At the HSE level, In3GaPSb3 in Pm ([001], [010] shear strain component = +4.5%) shows a strain energy of 5.906 meV atom⁻¹ and a shear stress of 1.320 GPa.
At the GFN1-xTB (tight binding) level, carborundum in Imm2 (+1.5% (010) biaxial strain) shows a strain energy of 6.611 meV atom⁻¹ and a half-trace of the in-plane stress tensor (compression negative) of 5.956 GPa.
According to r²SCAN, C14 TiCr2 in P63/mmc (-2.25% biaxial strain in the (10-10) plane, other dimensions held) (remark: doubtful) has a strain energy of 21.14 meV atom⁻¹.
According to PET-OMat-S (machine-learned potential), Nb3Au in Pm-3n (+3% biaxial strain in the (111) plane, other dimensions held) has a strain energy of 32.06 meV atom⁻¹ and a half-trace of the in-plane stress tensor (compression negative) of 9.019 GPa.
At the HSE level, Sn3GeSi in R3m ([1-100], [0001] shear strain component = +1.8%) shows a strain energy of 0.960 meV atom⁻¹ and a shear stress of 0.582 GPa.
According to MACE-MPA-0+D3(BJ) (machine-learned potential), stibnite antimony(III) sulfide in Pnma (+0.75% (100) biaxial strain) has a strain energy of 0.666 meV atom⁻¹ and a half-trace of the in-plane stress tensor (compression negative) of 0.579 GPa.
According to r2SCAN+rVV10, TaP in I41md (-1% uniaxial strain along [001]) has a strain energy of 1.051 meV atom⁻¹ and an applied uniaxial stress (σ > 0 for tension) of -2.401 GPa.
According to CHGNet 0.3.0 (machine-learned potential), PrNi5 in P6/mmm (+0.8% (0001) biaxial strain) has a strain energy of 1.033 meV atom⁻¹ and a half-trace of the in-plane stress tensor (compression negative) of 1.400 GPa.
At the GGA-PBEsol level, ZnHgSSe in P3m1 (-3% (10-10) biaxial strain) shows a strain energy of 13.48 meV atom⁻¹ and a half-trace of the in-plane stress tensor (compression negative) of -2.849 GPa.
According to r²SCAN, In5P2As3 in I-4m2 (+1.6% biaxial strain in the (110) plane) has a strain energy of 3.554 meV atom⁻¹ and a half-trace of the in-plane stress tensor (compression negative) of 1.290 GPa.
At the PET-MAD-S 1.6 (machine-learned potential) level, zinc-blende cadmium(II) sulfide in F-43m ([110], [001] shear strain component = +3%) shows a strain energy of 1.736 meV atom⁻¹ and a shear stress of 0.713 GPa.
At the LAK level, antiperovskite Ba3SnO (uniaxial strain ∥ [001]: +3%) shows a strain energy of 4.480 meV atom⁻¹ and an applied uniaxial stress (σ > 0 for tension) of 1.576 GPa.
According to rVV10, HfTi4S10 in C2/m (+0.8% (001) biaxial strain) has a strain energy of 0.806 meV atom⁻¹ and a half-trace of the in-plane stress tensor (compression negative) of 0.811 GPa.
According to SevenNet-l3i5 (machine-learned potential), ErIrSi3 in I4mm (ε = +1.6% along [001], all other strain components zero) has a strain energy of 2.450 meV atom⁻¹ and an applied uniaxial stress (σ > 0 for tension) of 2.813 GPa.
According to GGA-PBEsol, Fr2ZnCdAs2 in P-6m2 (+1% biaxial strain in the (0001) plane) has a strain energy of 1.830 meV atom⁻¹ and a half-trace of the in-plane stress tensor (compression negative) of 0.897 GPa.
At the DFT-LDA level, SiGe3 in P3m1 (+3% biaxial strain in the (0001) plane, other dimensions held) shows a strain energy of 22.73 meV atom⁻¹ and a half-trace of the in-plane stress tensor (compression negative) of 5.308 GPa.
At the PET-OMat-S (machine-learned potential) level, titanium aluminium carbide 312 in P63/mmc ([1-100], [0001] shear strain component = +4.5%) shows a strain energy of 8.994 meV atom⁻¹ and a shear stress of 4.871 GPa.
At the SCAN level, InB3N4 in P-43m (-1% (111) biaxial strain) shows a strain energy of 2.833 meV atom⁻¹ and a half-trace of the in-plane stress tensor (compression negative) of -5.366 GPa.
At the GGA-PBEsol level, Sr2ZnO2Br2 in C2/m (+0.5% (100) biaxial strain) shows a strain energy of 0.219 meV atom⁻¹ and a half-trace of the in-plane stress tensor (compression negative) of 0.326 GPa.
At the GGA-PBEsol level, magnesium orthogermanate in I-42d (+3% (001) biaxial strain) shows a strain energy of 8.185 meV atom⁻¹ and a half-trace of the in-plane stress tensor (compression negative) of 3.716 GPa.
According to r²SCAN, IrSbP in P21/c (-0.8% biaxial strain in the (001) plane) has a strain energy of 2.916 meV atom⁻¹ and a half-trace of the in-plane stress tensor (compression negative) of -3.157 GPa.
According to GGA-PBEsol, BeAl2Te3Se in P1 (uniaxial strain ∥ [100]: +1.5%) has a strain energy of 0.785 meV atom⁻¹ and an applied uniaxial stress (σ > 0 for tension) of 0.641 GPa.
According to GGA-PBEsol, Cd2Be4Se3Te3 in P3m1 (+2.4% (0001) biaxial strain) has a strain energy of 8.224 meV atom⁻¹ and a half-trace of the in-plane stress tensor (compression negative) of 2.382 GPa.
At the r²SCAN level, Cs2NbI6 in Fm-3m (-2.4% (110) biaxial strain) shows a strain energy of 3.825 meV atom⁻¹ and a half-trace of the in-plane stress tensor (compression negative) of -0.587 GPa.